Calculated properties

Compound	Space group	Functional	Result
SnGa₂MgN₄	I-42m	r2SCAN	phonon frequency ω of the mode with the highest Raman intensity 668 cm⁻¹; percentage of the total Raman spectral area in the strongest line 43; Raman efficiency of the strongest peak 330 ×10⁻⁹ per cm per sr; Raman efficiency summed over all modes 770 ×10⁻⁹ per cm per sr; mean ε∞ 5.73
La₃Si₆N₁₁	P4bm	r2SCAN	phonon frequency ω of the mode with the highest Raman intensity 174 cm⁻¹; percentage of the total Raman spectral area in the strongest line 21; Raman efficiency of the strongest peak 93 ×10⁻⁹ per cm per sr; Raman efficiency summed over all modes 430 ×10⁻⁹ per cm per sr; mean ε∞ 5.12
CaCu5-type Fe₅Y	-	r2SCAN	phonon frequency ω of the mode with the highest Raman intensity 161 cm⁻¹
Y₂Ba₂O₅	C2/m	r2SCAN	phonon frequency ω of the mode with the highest Raman intensity 202 cm⁻¹; percentage of the total Raman spectral area in the strongest line 34; Raman efficiency of the strongest peak 110 ×10⁻⁹ per cm per sr; Raman efficiency summed over all modes 320 ×10⁻⁹ per cm per sr; mean ε∞ 3.91
AgBSe₂	I-42d	r2SCAN	phonon frequency ω of the mode with the highest Raman intensity 201 cm⁻¹; percentage of the total Raman spectral area in the strongest line 18; Raman efficiency of the strongest peak 400 ×10⁻⁹ per cm per sr; Raman efficiency summed over all modes 2200 ×10⁻⁹ per cm per sr; mean ε∞ 8.06
GaGeO₃	P-31m	r2SCAN	phonon frequency ω of the mode with the highest Raman intensity 458 cm⁻¹; percentage of the total Raman spectral area in the strongest line 29; Raman efficiency of the strongest peak 100 ×10⁻⁹ per cm per sr; Raman efficiency summed over all modes 350 ×10⁻⁹ per cm per sr; mean ε∞ 3.71
BiGaO2S	P4mm	r2SCAN	phonon frequency ω of the mode with the highest Raman intensity 167 cm⁻¹; percentage of the total Raman spectral area in the strongest line 31; Raman efficiency of the strongest peak 750 ×10⁻⁹ per cm per sr; Raman efficiency summed over all modes 2400 ×10⁻⁹ per cm per sr; mean ε∞ 6.43
Li2BaSiO4	P63cm	r2SCAN	phonon frequency ω of the mode with the highest Raman intensity 842 cm⁻¹; percentage of the total Raman spectral area in the strongest line 19; Raman efficiency of the strongest peak 16 ×10⁻⁹ per cm per sr; Raman efficiency summed over all modes 88 ×10⁻⁹ per cm per sr; mean ε∞ 2.92
AgGaTeSe	I212121	r²SCAN+rVV10 and r²SCAN	phonon frequency ω of the mode with the highest Raman intensity 160 cm⁻¹; percentage of the total Raman spectral area in the strongest line 59; Raman efficiency of the strongest peak 9100 ×10⁻⁹ per cm per sr; Raman efficiency summed over all modes 15000 ×10⁻⁹ per cm per sr; mean ε∞ 8.82
In₂Se₂S	I4₁md	r²SCAN+rVV10 and r²SCAN	phonon frequency ω of the mode with the highest Raman intensity 200 cm⁻¹; percentage of the total Raman spectral area in the strongest line 25; Raman efficiency of the strongest peak 730 ×10⁻⁹ per cm per sr; Raman efficiency summed over all modes 2900 ×10⁻⁹ per cm per sr; mean ε∞ 4.93
CsNa₂Be₆B₅O₁₅	C2	r2SCAN	phonon frequency ω of the mode with the highest Raman intensity 992 cm⁻¹; percentage of the total Raman spectral area in the strongest line 32; Raman efficiency of the strongest peak 8.6 ×10⁻⁹ per cm per sr; Raman efficiency summed over all modes 27 ×10⁻⁹ per cm per sr; mean ε∞ 2.41
X2-lutetium monosilicate	C2/c	r2SCAN	phonon frequency ω of the mode with the highest Raman intensity 889 cm⁻¹; percentage of the total Raman spectral area in the strongest line 10; Raman efficiency of the strongest peak 18 ×10⁻⁹ per cm per sr; Raman efficiency summed over all modes 170 ×10⁻⁹ per cm per sr; mean ε∞ 3.36
Al₂Bi₂BaO₇	R32	r2SCAN	phonon frequency ω of the mode with the highest Raman intensity 639 cm⁻¹; percentage of the total Raman spectral area in the strongest line 29; Raman efficiency of the strongest peak 170 ×10⁻⁹ per cm per sr; Raman efficiency summed over all modes 580 ×10⁻⁹ per cm per sr; mean ε∞ 3.37
Ba₄As₂O	I4mm	r²SCAN+rVV10 and r²SCAN	phonon frequency ω of the mode with the highest Raman intensity 61 cm⁻¹; percentage of the total Raman spectral area in the strongest line 27; Raman efficiency of the strongest peak 730 ×10⁻⁹ per cm per sr; Raman efficiency summed over all modes 2700 ×10⁻⁹ per cm per sr; mean ε∞ 7.64
Mg₄SiS₆	Cc	r2SCAN	phonon frequency ω of the mode with the highest Raman intensity 427 cm⁻¹; percentage of the total Raman spectral area in the strongest line 29; Raman efficiency of the strongest peak 260 ×10⁻⁹ per cm per sr; Raman efficiency summed over all modes 910 ×10⁻⁹ per cm per sr; mean ε∞ 4.22
BeP2	C2/c	r2SCAN	phonon frequency ω of the mode with the highest Raman intensity 433 cm⁻¹; percentage of the total Raman spectral area in the strongest line 18; Raman efficiency of the strongest peak 2200 ×10⁻⁹ per cm per sr; Raman efficiency summed over all modes 12000 ×10⁻⁹ per cm per sr; mean ε∞ 9.05
HgMgSi₂As₄	I-4	r2SCAN	phonon frequency ω of the mode with the highest Raman intensity 54 cm⁻¹; percentage of the total Raman spectral area in the strongest line 42; Raman efficiency of the strongest peak 3200 ×10⁻⁹ per cm per sr; Raman efficiency summed over all modes 7600 ×10⁻⁹ per cm per sr; mean ε∞ 11.53
CuAlSnS4	Imma	r2SCAN	phonon frequency ω of the mode with the highest Raman intensity 381 cm⁻¹; percentage of the total Raman spectral area in the strongest line 34; Raman efficiency of the strongest peak 6700 ×10⁻⁹ per cm per sr; Raman efficiency summed over all modes 20000 ×10⁻⁹ per cm per sr; mean ε∞ 8.07
CaSi₆N₈	Imm2	r2SCAN	phonon frequency ω of the mode with the highest Raman intensity 123 cm⁻¹; percentage of the total Raman spectral area in the strongest line 27; Raman efficiency of the strongest peak 49 ×10⁻⁹ per cm per sr; Raman efficiency summed over all modes 180 ×10⁻⁹ per cm per sr; mean ε∞ 4.26
YAsS3	Ama2	r²SCAN+rVV10 and r²SCAN	phonon frequency ω of the mode with the highest Raman intensity 316 cm⁻¹; percentage of the total Raman spectral area in the strongest line 35; Raman efficiency of the strongest peak 15000 ×10⁻⁹ per cm per sr; Raman efficiency summed over all modes 43000 ×10⁻⁹ per cm per sr; mean ε∞ 5.82
Be₃Cd₄Si₃O₁₂Te	P-43n	r2SCAN	phonon frequency ω of the mode with the highest Raman intensity 124 cm⁻¹; percentage of the total Raman spectral area in the strongest line 25; Raman efficiency of the strongest peak 57 ×10⁻⁹ per cm per sr; Raman efficiency summed over all modes 230 ×10⁻⁹ per cm per sr; mean ε∞ 3.40
pyrochlore lutetium stannate	-	r2SCAN	phonon frequency ω of the mode with the highest Raman intensity 495 cm⁻¹; percentage of the total Raman spectral area in the strongest line 62; Raman efficiency of the strongest peak 210 ×10⁻⁹ per cm per sr; Raman efficiency summed over all modes 340 ×10⁻⁹ per cm per sr; mean ε∞ 4.07
NbP₂S₈	P-4n2	r2SCAN	phonon frequency ω of the mode with the highest Raman intensity 584 cm⁻¹; percentage of the total Raman spectral area in the strongest line 15; Raman efficiency of the strongest peak 600 ×10⁻⁹ per cm per sr; Raman efficiency summed over all modes 4100 ×10⁻⁹ per cm per sr; mean ε∞ 4.87
GaNaSiO₄	P6₃	r2SCAN	phonon frequency ω of the mode with the highest Raman intensity 464 cm⁻¹; percentage of the total Raman spectral area in the strongest line 56; Raman efficiency of the strongest peak 70 ×10⁻⁹ per cm per sr; Raman efficiency summed over all modes 130 ×10⁻⁹ per cm per sr; mean ε∞ 2.57